cubic K2PdCl6 (100) grown on cubic BaSnO3 (100), coincidence cell 2
functional: r2SCAN+rVV10
work of separation: 0.527 J/m2
minimum distance across the interface d_min: 2.62 Å
interfacial dipole shift: -1.19 eV

monoclinic ScAl3N4 (010) [wurtzite (11-20)] grown on 4H SiC (11-20)
functional: r2SCAN+rVV10
work of separation: 4.33 J/m2
minimum distance across the interface d_min: 1.77 Å
interfacial dipole shift: -2.49 eV

tetragonal TiSb2 (101) grown on cubic NbO (100)
functional: r2SCAN+rVV10
work of separation: 2.64 J/m2
minimum distance across the interface d_min: 2.12 Å
work function difference (TiSb2 minus NbO): 1.06 eV

orthorhombic Ca2Ge (100) grown on monoclinic ZnWO4 (010)
functional: r2SCAN+rVV10
work of separation: 1.17 J/m2
minimum distance across the interface d_min: 2.26 Å
interfacial dipole shift: -1.53 eV

Fm-3m PbTe(100) on Fm-3m Cs2PbCl6(100)
functional: r2SCAN+rVV10
work of separation: 0.174 J/m2
minimum distance across the interface d_min: 3.32 Å
interfacial dipole shift: 0.201 eV

Au (001) coating on fluorite-structured CaF2 (111)
functional: r2SCAN+rVV10
remark: this method failed a lab check: a work of adhesion's change between two substrates
work of separation: 0.440 J/m2
work of adhesion (capped at twice the metal surface energy): 0.438 J/m2
θ_c: 133 deg

cubic TiC (100) grown on cubic BN (110)
functional: r2SCAN+rVV10
remark: this method failed a lab check: work of separation
work of separation: 0.450 J/m2

cubic Cu (110) grown on tetragonal W5Si3 (110)
functional: r2SCAN+rVV10
work of separation: 4.31 J/m2
minimum distance across the interface d_min: 2.30 Å
work function difference (Cu minus W5Si3): -0.199 eV

tetragonal Ba2Nb5O9 (001) grown on cubic TiN (100), coincidence cell 2
functional: r2SCAN+rVV10
work of separation: 1.07 J/m2
minimum distance across the interface d_min: 2.29 Å
work function difference (Ba2Nb5O9 minus TiN): 0.420 eV

hexagonal Sc5Ge3 (10-10) grown on tetragonal In (101)
functional: r2SCAN+rVV10
work of separation: 2.11 J/m2
minimum distance across the interface d_min: 2.72 Å
work function difference (Sc5Ge3 minus In): -0.752 eV

cubic Li2S (111) grown on rhombohedral RbNdS2 (0001)
functional: r2SCAN+rVV10
work of separation: 0.51 J/m2
minimum distance across the interface d_min: 2.51 Å
interfacial dipole shift: 3.83 eV

cubic TiN (100) grown on trigonal CaMg2N2 (0001)
functional: r2SCAN+rVV10
remark: this method failed a lab check: work of separation
work of separation: 1.30 J/m2

monoclinic HfTe3 (001) grown on cubic YMg (100)
functional: r2SCAN+rVV10
work of separation: 2.54 J/m2
minimum distance across the interface d_min: 2.87 Å
work function difference (HfTe3 minus YMg): 1.88 eV

Tl (0001) coating on anti-CdI2-structured Ta2C (0001)
functional: r2SCAN+rVV10
work of separation: 2.21 J/m2
work of adhesion (capped at twice the metal surface energy): 0.938 J/m2
θ_c: 0 deg
interfacial separation: 2.52 Å

P-6m2 WC(11-20) on Cmc21 Si2N2O(100)
functional: r2SCAN+rVV10
remark: this method failed a lab check: work of separation
work of separation: 2.84 J/m2

I4/mcm Ta2Ni(211) on P4mm BaTiO3(210)
functional: r2SCAN+rVV10
remark: this method failed a lab check: work of separation
work of separation: 2.36 J/m2

Cd (0001) coating on zircon-structured HfSiO4 (100)
functional: r2SCAN+rVV10
remark: this method failed a lab check: a work of adhesion's change between two substrates
work of separation: 0.48 J/m2
work of adhesion (capped at twice the metal surface energy): 0.48 J/m2
θ_c: 87 deg

cubic RbCl (100) grown on cubic LuN (100)
functional: r2SCAN+rVV10
work of separation: 0.371 J/m2
minimum distance across the interface d_min: 3.01 Å
interfacial dipole shift: -1.30 eV

cubic PrHg (100) grown on tetragonal WO3 (001)
functional: r2SCAN+rVV10
remark: this method failed a lab check: work of separation
work of separation: 3.80 J/m2

P63/mmc LiO(10-10) on F-43m ZnSe(110)
functional: r2SCAN+rVV10
work of separation: 0.176 J/m2
minimum distance across the interface d_min: 2.66 Å
interfacial dipole shift: -0.338 eV

Fm-3m SrSe(100) on R-3m ScAlCO(01-12)
functional: r2SCAN+rVV10
work of separation: 0.47 J/m2
minimum distance across the interface d_min: 2.55 Å
interfacial dipole shift: -0.54 eV

Pt (111) coating on Ga2O3 (0001) (corundum type)
functional: r2SCAN+rVV10
remark: this method failed a lab check: a work of adhesion's change between two substrates
work of separation: 1.25 J/m2
work of adhesion (capped at twice the metal surface energy): 1.25 J/m2
θ_c: 114 deg

rhombohedral CuRhO2 (11-20) grown on tetragonal CuInSe2 (103)
functional: r2SCAN+rVV10
work of separation: 1.75 J/m2
minimum distance across the interface d_min: 2.14 Å
interfacial dipole shift: -0.328 eV

cubic KI (100) grown on monoclinic InNbO4 (010)
functional: r2SCAN+rVV10
work of separation: 0.720 J/m2
minimum distance across the interface d_min: 2.76 Å
interfacial dipole shift: -1.27 eV

tetragonal CdZnTe2 (100) [zincblende (110)] grown on orthorhombic GeS (001)
functional: r2SCAN+rVV10
work of separation: 0.20 J/m2
minimum distance across the interface d_min: 2.82 Å
interfacial dipole shift: 0.10 eV

rhombohedral Ni3Se2 (10-11) grown on hexagonal Cr2AlC (0001), coincidence cell 3
functional: r2SCAN+rVV10
work of separation: 3.07 J/m2
minimum distance across the interface d_min: 2.30 Å
work function difference (Ni3Se2 minus Cr2AlC): -0.0920 eV

tetragonal Sn (100) grown on orthorhombic TiB (001)
functional: r2SCAN+rVV10
work of separation: 2.87 J/m2
minimum distance across the interface d_min: 2.43 Å
work function difference (Sn minus TiB): 0.238 eV

W (110) coating on C-terminated tungsten carbide-structured WC (0001)
functional: r2SCAN+rVV10
work of separation: 8.58 J/m2
work of adhesion (capped at twice the metal surface energy): 7.82 J/m2
θ_c: 0 deg
interfacial separation: 1.44 Å

rhombohedral CuGaO2 (01-12) grown on cubic MgO (100)
functional: r2SCAN+rVV10
work of separation: 1.54 J/m2
minimum distance across the interface d_min: 1.98 Å
interfacial dipole shift: 1.78 eV

cubic PbSe (111) grown on hexagonal WS2 (0001)
functional: r2SCAN+rVV10
work of separation: 0.262 J/m2
minimum distance across the interface d_min: 3.26 Å
interfacial dipole shift: -0.436 eV

cubic InSb (100) grown on tetragonal HfGeO4 (001)
functional: r2SCAN+rVV10
work of separation: 0.55 J/m2
minimum distance across the interface d_min: 2.32 Å
interfacial dipole shift: -0.01 eV

hexagonal SrAgP (10-10) grown on orthorhombic MoO3 (100)
functional: r2SCAN+rVV10
work of separation: 0.557 J/m2
minimum distance across the interface d_min: 2.22 Å
interfacial dipole shift: -2.90 eV